DFT results

crystal	symmetry	theory	volume of the conventional unit cell (Z = 4) [Å³]
Ca2Nb2O7	Cmcm	DFT (r2SCAN)	587.0